{"compound": "TiTa2Nb3C3", "space_group": "R3", "method": "MACE-MPA-0 (machine-learned potential)", "volume of the unit cell (hexagonal axes) [Å³]": 372.8, "number of formula units Z": 3, "volume per atom [Å³]": 13.81}
{"compound": "lithium barium silver sulfide LiBaAgS2", "space_group": "Cmme", "method": "r2SCAN", "volume of the unit cell (Z = 4) [Å³]": 453.0}
{"compound": "Tl2SbSe", "space_group": "P4/mmm", "method": "r²SCAN+rVV10", "volume of the unit cell (Z = 1) [Å³]": 111.7, "volume per atom [Å³]": 27.92}
{"compound": "CrSb2", "space_group": "Pnnm", "method": "r2SCAN", "volume of the unit cell (Z = 2) [Å³]": 140.9}
{"compound": "CoMn2O4", "space_group": "Cm", "method": "r²SCAN+U+rVV10", "volume of the unit cell (Z = 4) [Å³]": 299.6, "volume per atom [Å³]": 10.70}
{"compound": "LaYNiCu intermetallic", "space_group": "Amm2", "method": "r2SCAN", "volume of the unit cell (Z = 2) [Å³]": 178.6, "volume per atom [Å³]": 22.33}
{"compound": "potassium platinum telluride K2PtTe2", "space_group": "Immm", "method": "HSE06", "volume of the unit cell (Z = 2) [Å³]": 329.9}
{"compound": "Zr4Ta4SiGe3", "space_group": "Amm2", "method": "HSE03", "volume of the unit cell [Å³]": 443.0, "number of atoms in the cell": 24, "volume per atom [Å³]": 18.46}
{"compound": "titanium molybdenum antimonide TiMoSb", "space_group": "I4mm", "method": "vdW-DF3-opt2", "volume of the unit cell (6 atoms) [Å³]": 104.0}
{"compound": "niobium vanadium carbide NbVC", "space_group": "P2_1/m", "method": "GAM", "volume of the unit cell [Å³]": 74.18, "number of atoms in the cell": 6}
{"compound": "uranium iron silicide U4FeSi3", "space_group": "I4/mcm", "method": "r2SCAN", "volume of the unit cell (Z = 4) [Å³]": 595.8, "volume per atom [Å³]": 18.62}
{"compound": "gallium yttrium nitride GaYN2", "space_group": "P3m1", "method": "PBEsol", "volume of the unit cell (Z = 1) [Å³]": 58.44}
{"compound": "AgCuHgSiSe4", "space_group": "I-4", "method": "LDA", "volume of the unit cell (16 atoms) [Å³]": 368.1}
{"compound": "potassium rhodium selenide KRhSe2", "space_group": "P-3m1", "method": "MACE-MPA-0 (machine-learned potential)", "volume of the unit cell [Å³]": 96.92, "number of formula units Z": 1}
{"compound": "Pb3ZrHf2O9", "space_group": "P4/mmm", "method": "MACE-MPA-0 (machine-learned potential)", "volume of the unit cell (15 atoms) [Å³]": 218.2, "volume per atom [Å³]": 14.55}
{"compound": "Al4NAs2Sb", "space_group": "I-4", "method": "PBEsol", "volume of the unit cell (Z = 2) [Å³]": 321.6}